DFT results

When monoclinic HfTa₂C₃ (space group C2/m) is calculated with PET-OMAD-S (machine-learned potential), the unit-cell volume is 135.7 Å³ and the number of atoms in the cell is 12.

We ran r2SCAN on hexagonal DyPd₂Sn (space group P6₃/mmc) and found that its unit-cell volume (Z = 2) is 160.3 Å³ and its volume per atom is 20.04 Å³.

When triclinic ScPSO₇ (space group P1) is calculated with r2SCAN, the unit-cell volume is 126.1 Å³, the number of atoms in the cell is 10 and the volume per atom is 12.61 Å³.

We ran r2SCAN+rVV10 on trigonal Ba₂SeF₂ (space group P3̄m1) and found that its unit-cell volume (5 atoms) is 129.5 Å³ and its volume per atom is 25.90 Å³.